First-principles data

Crystal  Symmetry  Method  Field gradient Vzz (Fe) [×10²¹ V/m²]  Field gradient's asymmetry (Fe)  Field gradient Vzz (Sb) [×10²¹ V/m²]  Field gradient's asymmetry (Sb)  Quadrupole coupling size (Sb) [MHz]  Highest NQR line (Sb) [MHz]
Zr5FeSb2  I4/mcm  r²SCAN  1.80  0.00  12.5  0.97  164  43.6